Formula; Symmetry; Functional; Remark; Result
orthorhombic Y₃Os₈B₆; Fmmm; r²SCAN; -; "unit-cell volume 922.1 Å³; number of formula units Z 4; volume per atom 13.56 Å³"
orthorhombic NaAcPb₂SeS₃; Imm2; PBEsol; -; "unit-cell volume 427.7 Å³; number of atoms in the cell 16"
rhombohedral SnSSe; R3m; PBE+D3(BJ); -; "unit-cell volume (hexagonal axes) 203.2 Å³; number of formula units Z 3"
triclinic SnSi₃Bi₄S₄; P1; rev-vdW-DF2; -; "unit-cell volume 337.5 Å³; number of formula units Z 1"
tetragonal copper aluminum telluride (CuAlTe₂); I4̄2d; r2SCAN+rVV10; -; unit-cell volume (16 atoms) 433.0 Å³
tetragonal RbCl₃; I4/mcm; r²SCAN; -; "unit-cell volume 505.0 Å³; number of formula units Z 4"
tetragonal AgAlGeTe₄; I4̄; r²SCAN; -; unit-cell volume (14 atoms) 444.5 Å³
triclinic C₁₀H₈Cl₂CuI₂N₂; P1̄; r2SCAN+D3(BJ)-ATM; -; "unit-cell volume 338.4 Å³; number of atoms in the cell 25"
orthorhombic NaAg₃HfS₄; Imm2; PET-MAD-S 1.6 (machine-learned potential); -; "unit-cell volume 958.3 Å³; number of formula units Z 4"
LaAlS2; P21/m; PET-MAD-S 1.6+D3(BJ) (machine-learned potential); -; unit-cell volume (8 atoms) 170.6 Å³
orthorhombic CaMgCu₄O₆; Pmm2; PBEsol; -; unit-cell volume (Z = 1) 130.4 Å³
Pb2SSe; P3m1; PET-OMAD-S (machine-learned potential); -; "unit-cell volume 133.0 Å³; number of formula units Z 1"
orthorhombic Hf₄Nb₄InSn; Cmmm; optB86b-vdW; -; unit-cell volume (Z = 2) 400.6 Å³
triclinic SrAg₂PuCl₈; P1̄; r2SCAN+U; -; "unit-cell volume 343.2 Å³; number of atoms in the cell 12"
In3AlSb3As; Cm; HSE06; -; "unit-cell volume 507.7 Å³; number of atoms in the cell 16; volume per atom 31.73 Å³"
monoclinic CsLi₃At₄; Pm; r2SCAN+rVV10; -; "unit-cell volume 626.1 Å³; number of atoms in the cell 16"
hexagonal Be₂Ta; P6/mmm; PBEsol; -; unit-cell volume (3 atoms) 33.67 Å³
orthorhombic Sc₅Re₂C₇; Cmmm; r2SCAN+rVV10; -; unit-cell volume (Z = 2) 338.8 Å³
orthorhombic Re₂NiSn₃; Cmmm; SevenNet-0 (machine-learned potential); -; "unit-cell volume 239.4 Å³; number of formula units Z 2"
monoclinic PtNi₃Pd₂Si₂; Pm; SevenNet-l3i5 (machine-learned potential); -; "unit-cell volume (8 atoms) 103.9 Å³; volume per atom 12.98 Å³"
tetragonal HfGeTe; P4/nmm; PBEsol; -; "unit-cell volume 124.3 Å³; number of formula units Z 2"
cubic LaMg₂; Fd3̄m; PBE; -; unit-cell volume (Z = 8) 678.2 Å³
Y6ScInN8; P2/m; optB88-vdW; -; "unit-cell volume 226.5 Å³; number of atoms in the cell 16"
hexagonal Cs₄I₂O₉; P6₃/mmc; r²SCAN; -; "unit-cell volume 630.0 Å³; number of atoms in the cell 30"
cubic Rb₂LiMoF₆; Fm3̄m; HISS; -; unit-cell volume (Z = 4) 584.3 Å³
triclinic Si₂S₅; P1̄; r2SCAN+rVV10; -; "unit-cell volume 690.2 Å³; number of formula units Z 4"
trigonal KBe(CO₃)F; P3c1; HSE06; -; "unit-cell volume (14 atoms) 178.5 Å³; volume per atom 12.75 Å³"
tetragonal niobium arsenide (NbAs); I4₁md; LDA; -; "unit-cell volume (Z = 4) 134.3 Å³; volume per atom 16.79 Å³"
monoclinic PtSi₂O₆; C2; r²SCAN; -; unit-cell volume (Z = 16) 1780 Å³
rhombohedral PtFe; R3̄m; MEAM (force field); not the ground state; "unit-cell volume (hexagonal axes) 163.0 Å³; number of atoms in the cell 12"
orthorhombic GaInBi₂; Ama2; PBEsol; -; unit-cell volume (32 atoms) 1107 Å³
hexagonal niobium diboride; -; PBEsol; -; "unit-cell volume (3 atoms) 27.34 Å³; volume per atom 9.115 Å³"